Within DFT (r2SCAN), tetragonal Ta5Ge3 (No. 140) is found to have a calculated density of 14.12 g/cm3, an energy of cohesion of 6.85 eV/atom and a D(EF) of 0.38 per eV per atom. Within hybrid DFT (HSE06), CsRbK2(O2)2 (P-3m1) is found to have a theoretical min. direct gap of 3.47 eV. hexagonal Ru3LaAs2 (No. 191) was studied in DFT (r2SCAN), where its calculated density equals 9.37 g/cm3, its signed distance to the hull of all other phases (positive above) equals 158 meV per atom, its energy of cohesion equals 5.33 eV/atom and its D(EF) equals 0.56 per eV per atom. Within DFT (r2SCAN), orthorhombic ordered Mg0.5Zn0.5SiP2 (No. 17) is found to have a calculated density of 2.82 g/cm3, a signed distance to the hull of all other phases (positive above) of 17 meV per atom and an energy of cohesion of 3.71 eV/atom. In4P3Bi (I-42m) was studied in DFT-PBEsol, where its C44 equals 34.20 GPa, its ν (Hill average) equals 0.299, its speed of sound (longitudinal, polycrystalline) equals 4.012 km s⁻¹, its vt (polycrystal) equals 2.147 km s⁻¹ and its θD^el equals 234.9 K. Within hybrid DFT (HSE06), tetragonal LuLiSe2 (No. 141) is found to have a volume of 22.3 Å³ per atom. Within r2SCAN+rVV10, orthorhombic Tl2Ca7N2Te (No. 65) is found to have a calculated density of 5.00 g/cm3, a signed distance to the hull of all other phases (positive above) of 3 meV per atom, an energy of cohesion of 3.70 eV/atom and a D(EF) of 0.11 per eV per atom. Within r2SCAN+rVV10, orthorhombic ReKO4 (No. 63) is found to have a calculated density of 4.56 g/cm3, a signed distance to the hull of all other phases (positive above) of 58 meV per atom and an energy of cohesion of 5.39 eV/atom. Experiment gives ReKO4 (tetragonal, I41/a) a density of 4.68 g/cm³. Within PET-OMAD-S (machine-learned potential), tetragonal Al2CuIr (No. 123) is found to have a min. optical phonon freq. at Γ (imag. as negative) of 122.3 1/cm. TiNbGe (P3m1) was studied in DFT-PBEsol, where its calculated density equals 6.966 g/cm3, its avg. NN distance rNN equals 2.724 angstrom, its lattice parameter along the a axis equals 3.029 angstrom, its c lattice constant equals 6.404 angstrom and its average distance from the Ge site to its 6 nearest neighbors equals 2.727 angstrom. tetragonal UMnNS (No. 129) was studied in r2SCAN+rVV10, where its volume equals 15.2 Å³ per atom. Within DFT (r2SCAN), hexagonal ZnCu2Na2Te3 (No. 186) is found to have a shear modulus of elasticity of 20 GPa and an E of 51 GPa. Within DFT (r2SCAN), tetragonal Ta2PbRb2O7 (No. 139) is found to have a bulk modulus B0 of 98 GPa. cubic YS (No. 225) (on the lattice of YSe) was studied in DFT-PBEsol, where its θD^el equals 316.9 K. In experiments on unstrained YS (Fm-3m), the Debye temperature is 370 K (from elastic constants, calculated from measured sound velocities, sound velocity). Within r2SCAN+rVV10, LiBaZn3As3 (R3m) is found to have a net magnetic moment μ of 0.00 Bohr magnetons per atom. trigonal Bi2Y4Te3 (No. 164) was studied in r2SCAN+rVV10, where its calculated density equals 6.41 g/cm3, its signed distance to the hull of all other phases (positive above) equals 92 meV per atom and its energy of cohesion equals 4.68 eV/atom. Within DFT (r2SCAN), tetragonal Al2NbTi (No. 119) is found to have a volume of 16.5 Å³ per atom. Within DFT (r2SCAN), monoclinic CdBiO2Cl (No. 11) is found to have an ion-clamped dielectric constant (r²SCAN) of 4.46. Within DFT (r2SCAN), NiAl2 (Fm-3m) is found to have a calculated density of 4.18 g/cm3, a signed distance to the hull of all other phases (positive above) of 89 meV per atom, an energy of cohesion of 4.39 eV/atom and a D(EF) of 0.42 per eV per atom. Within hybrid DFT (HSE06), orthorhombic CdCa2Sb2 (No. 36) is found to have a theoretical band gap of 0.76 eV. Li4Sc2MgB2 (P-6m2) was studied in DFT (r2SCAN), where its calculated density equals 1.66 g/cm3, its signed distance to the hull of all other phases (positive above) equals 49 meV per atom, its energy of cohesion equals 3.43 eV/atom and its D(EF) equals 0.59 per eV per atom. Within DFT-PBEsol, GaAl2BN4 (I-42m) (+0.8% biaxial strain in the (100) plane) is found to have a bulk modulus B0 of 223 GPa. Within DFT (r2SCAN), the zincblende Si0.5Ge0.5 (110) surface (9.8 Å film, hydrogen-capped) is found to have a surface ionization energy of 4.64 eV. Within DFT (r2SCAN), cubic CuFe12N4 (No. 204) is found to have a volume of 10.8 Å³ per atom.